First-principles data

crystal, symmetry, system, functional, remark, result
tetragonal YHfSb, "P4/nmm, tetragonal", "neutral Hf monovacancy, 24-atom cell, from the pure elements", MS-B86bl, doubtful: it includes the strain energy of another functional's geometry, formation energy E_f 1.6 eV
orthorhombic ordered Ba0.5Sr0.5Pd, "Pmc21, orthorhombic", -, r2SCAN, -, density of electronic states at ε_F 0.17 per eV per atom